crystal, space group, theory, unit-cell volume (10 atoms) [Å³]
Li2YSi2, I4/mmm, PBE, 179.5